Calculated properties

Hf4PdAg (P4/mmm) by DFT-r2SCAN (remark: metallic, and in good metals electrons carry most of the heat) → Pugh's ductility index (B/G) 2.59, longitudinal sound velocity vL 3.92 km/s, shear sound velocity 1.98 km/s, mean sound speed 2.22 km/s, ΘD 244 K, minimum lattice thermal conductivity κ_min 0.60 W/mK
MoTe2 (P-6m2) by r2SCAN + SOC (remark: The undoped crystal's own electrons and holes change the coefficient by 10 μV/K or more up to 10¹⁹ per cm³ at 900 K, and the second set's often at heavier doping and lower temperature too. Those values hang on the gap, and on giving electrons and holes the same relaxation time. r2SCAN usually makes a gap too narrow. HSE06 gives these bands a gap of 1.25 eV) → undoped Seebeck coefficient at 600 K -212 uV/K, undoped Seebeck coefficient at 900 K -170 uV/K
Sr2IrBiN (P4/mmm), 193Ir Mössbauer parameters by r2SCAN+rVV10 → Ir Mössbauer shift δ (w.r.t. Ir metal) 1.85 mm/s
LaRu2Si2B (P4/mmm), lattice parameters set to LaRu2Al2B values by PBEsol+SOC → calculated VBM–CBM gap 0.00 eV
SmNiGa2 (Cmmm) by DFT-r2SCAN → phonon free energy at 50 K 27 meV/atom, phonon free energy at 100 K 22 meV/atom, phonon free energy at 200 K 1 meV/atom, phonon free energy at 298 K -32 meV/atom, phonon free energy at 600 K -175 meV/atom, phonon free energy at 1000 K -425 meV/atom
(311) AlMoO4 surface (Cmmm), O-terminated, with O and AlMo beneath by r2SCAN+U → outward displacement of the outermost O atoms relative to the slab centre -0.08 Å
Y2Zn6Sn3 (P-62m) by DFT-r2SCAN → Sn 5p PDOS per atom integrated over occupied states 3.7, mean energy of the filled tin 5p states measured from the Fermi level -3.30 eV
Pd2Pt3Al2 (C2/m) by DFT-r2SCAN → bulk elastic modulus 149 GPa
Ca2Cu5Au5 (Pmmm) by DFT-r2SCAN → unscreened intraband plasma energy 5.93 eV, lowest bare plasma energy over all polarisations 4.83 eV, −Re(ε)/Im(ε) at a wavelength of 633 nm 0.99, solar absorptivity of the opaque material 30 %, T_lum (film thickness 10 nm) 39 %, width of the hyperbolic region 0.00 eV
Pd9CuAl2 (P4/mmm) by DFT-r2SCAN → ωp 4.33 eV, root-mean-square Fermi velocity 3.43 ×10⁵ m/s, interconnect figure of merit ρλ 10.6 ×10⁻¹⁶ Ω m², lowest Drude plasma frequency 3.96 eV, maximum Drude plasma frequency 4.50 eV, resistivity × MFP along the best axis 10.2 ×10⁻¹⁶ Ω m²
VAl (Cmmm) by r2SCAN+DMFT at 600 K with a fixed double counting, paramagnetic → charge gap of the paramagnetic DMFT solution 0.0 eV, DMFT mass renormalization 1.29, DMFT-calculated electronic heat capacity coefficient per f.u. 3.7 mJ/(mol K²), maximum DMFT instantaneous local moment √⟨m_z²⟩ 1.84 μB, largest screened local moment along one axis from paramagnetic DMFT 0.23 μB
YMgGaS4 (Imma), at 600 K by DFT-r2SCAN → phonon thermal conductivity in the a direction inside one 100 nm grain 2.1 W/mK, lattice contribution to the thermal conductivity along b within one grain of size 100 nm 2.1 W/mK, intragranular κ_lat along the c axis (grain size 100 nm) 1.8 W/mK
NiIr2Zn5 (I4/mmm), 193Ir Mössbauer spectrum by DFT-r2SCAN → Ir Mössbauer shift δ (w.r.t. Ir metal) -0.90 mm/s
SrLuAgS3 (C2/m) by DFT-r2SCAN → calculated VBM–CBM gap 1.20 eV
YRuO4 (P21/c) by DFT-r2SCAN → TN 228 K, MFA critical temperature Tc 474 K, θCW -566 K, spin-wave bandwidth 99 meV, maximum magnon velocity 39 km/s
Cu2NiWS6 (P21) by r2SCAN+rVV10 → cell volume per atom 20.0 Å^3/atom
MoPt6Ni5 (Immm) by EAM (force field) → shear modulus (VRH average) 52.28 GPa, E_VRH 144.8 GPa, Poisson's ratio (Hill) 0.385, polycrystalline P-wave velocity 4.115 km/s, transverse elastic wave velocity in the polycrystal 1.782 km/s, θD from the mean sound velocity 254.1 K
Hf3ZrN (Cm) by DFT (LDA) → total magnetic moment per atom 0.00 μB/atom
trigonal Te (P3_121), substitutional Br, at the defect's most favorable μ limit by r2SCAN+rVV10 with HSE06 band edges → formation energy (EF = Eg/2) 1.14 eV
gamma-Cu3Sn (Fm-3m), Sn 3d core level, reference: white tin, in space group 141 by DFT-r2SCAN → binding energy below the Fermi energy 485.27 eV, XPS binding energy shift 0.37 eV, initial-state term of the binding energy shift ΔEB 0.26 eV, final-state contribution to the core-level shift 0.11 eV
LiRhP (P4/nmm) by DFT-r2SCAN → ωp 4.04 eV, root-mean-square Fermi velocity 3.59 ×10⁵ m/s, interconnect figure of merit ρλ 13.2 ×10⁻¹⁶ Ω m², lowest Drude plasma frequency 1.93 eV, maximum Drude plasma frequency 4.75 eV, resistivity × MFP along the best axis 9.85 ×10⁻¹⁶ Ω m²
TiInF6 (R-3m) by optB88-vdW → total magnetic moment per atom 0.00 μB/atom
HfPd5As (P4/mmm) by DFT-r2SCAN → g(EF) 0.39 per eV per atom
InGa2BSb3P (Cm), +1% biaxial strain in the (010) plane by DFT-r2SCAN → lowest ω_opt(Γ) (< 0 if imaginary) 37.65 cm-1
Y3PdAg2 (P-3m1), lattice parameters set to Y3PdZn2 values by HSE12s → lowest ω_opt(Γ) (< 0 if imaginary) 44.77 cm-1
EuHf2N3 (P-3m1) by DFT-r2SCAN → minimum Hf–N interatomic distance 2.19 Å, minimum Eu–N interatomic distance 2.57 Å
TlHP2O7 (P2_1/c), free holes by r2SCAN + SOC (remark: The holes are so heavy that they may hop rather than move in bands, which the calculation assumes) → peak thermoelectric power factor per relaxation time at room temperature 9.7 ×10¹⁰ W/(m K² s), peak thermoelectric power factor per relaxation time at 600 K 9.8 ×10¹⁰ W/(m K² s), peak thermoelectric power factor per relaxation time at 900 K 9.6 ×10¹⁰ W/(m K² s)
Fe5Ti3O12 (P1) by r2SCAN+U → magnetisation μ0M 0.22 T
V2IrPd (Pmmn) by DFT-r2SCAN → resistivity × MFP, worst axis 22.3 ×10⁻¹⁶ Ω m²
Tl2TiCl4F2 (C2/m) by r2SCAN+rVV10 → cell volume per atom 22.4 Å^3/atom
CuInSiTe4 (I-4) by r2SCAN+rVV10 → in-plane (ab) hole effective mass 0.52 mₑ, hole effective mass along c 0.59 mₑ
SrLa4Al4TiO15 (Cmmm) by DFT-r2SCAN → Fröhlich polaron constant α of conduction electrons 6.41, average energy of the polar longitudinal-optic modes 71 meV